DFT results

At the r2SCAN level, O<sub>7</sub>Sr<sub>2</sub>Ta<sub>2</sub> (Cmcm) shows a cell volume V (Z = 4) of 616.4 Å³ and a volume per atom of 14.01 Å³.